DFT results

When K₂RaMnV₂O₈ (P3̄m1, no. 164) is calculated with r2SCAN+U, the volume magnetization μ_0M is 0.27 T.

When cesium dinitramide (CsN₃O₄) (Pca2₁, no. 29) is calculated with r2SCAN with spin–orbit coupling, the r2SCAN+SOC band gap is 3.39 eV.